Calculated properties

Compound	Symmetry	Case	Method	Remark	Result
Cr3Rh4Ir	I4/mmm	-	r2SCAN meta-GGA	-	electronic density of states N(E_F) with SO coupling 0.79 per eV per atom; E_coh (SOC) 4.90 eV per atom
PbU2S5	P2_1/c	-	r2SCAN meta-GGA	-	depth of the other spin channel's band edge below the valence band maximum 1.00 eV; opposite-spin conduction band edge above the CBM 0.82 eV
SrCa2Te3	Immm	Li replacing Ca (LiCa), at the defect's most favorable μ limit	r2SCAN+rVV10 with HSE06 band edges	further charges may be stable	defect formation energy E^f for a mid-gap Fermi level 0.07 eV
Sc6Pt13In4	Im-3m	-	r2SCAN meta-GGA	-	mean atomic volume 18.4 A^3/atom